crystal & space group & system & theory & remark & result \\
\hline
PdSbAs & Pmn21, orthorhombic & +1.6% biaxial strain in the (001) plane & optB88-vdW & without LO-TO splitting & highest Γ-point phonon frequency 207 cm-1 \\
TaNb14Ga & P4/mmm & - & r2SCAN & - & Ta 5d PDOS at EF (states/eV/Ta atom) 0.87; Nb 4d PDOS at EF (states/eV/Nb atom) 1.15; Ga 4s PDOS at EF (states/eV/Ga atom) 0.10; Ga 4p PDOS at EF (states/eV/Ga atom) 0.33 \\
Y4Pd2Ag & R-3m, rhombohedral & - & r2SCAN & - & calculated band gap 0.00 eV \\
Zr2SiGeO8 & I-4m2, tetragonal & - & r2SCAN+D3(BJ)-ATM & - & lowest ω_opt(Γ) (< 0 if imaginary) 118.3 cm-1; mean electronic dielectric constant ε∞ 4.008; orientationally averaged refractive index in the long-wavelength limit 2.002; optical birefringence (extraordinary minus ordinary) 0.068 \\
Cs2PdH6 & Fm-3m, cubic & at 3 GPa & PBEsol & - & ε(0) 5.3 \\
MgB & R-3m, rhombohedral & - & r2SCAN & - & shear modulus G 64.6 GPa; Young's modulus E 158 GPa; Poisson ratio 0.22; theoretical density 2.31 g/cc; incompressibility K 92.3 GPa; universal anisotropy index A^U 4.0 \\
Cd3HgS2Se2 & R3m & +1.12% shear strain between [0001] and [11-20] & PBEsol & - & lowest ω_opt(Γ) (< 0 if imaginary) 21.36 cm-1 \\
antiperovskite Sc3InC & Pm-3m, cubic & hole carriers & HSE06 with spin–orbit coupling & - & maximum PF/τ at room temperature 5.7 ×10¹⁰ W/(m K² s); maximum PF/τ at 600 K 19 ×10¹⁰ W/(m K² s); maximum PF/τ at 900 K 33 ×10¹⁰ W/(m K² s) \\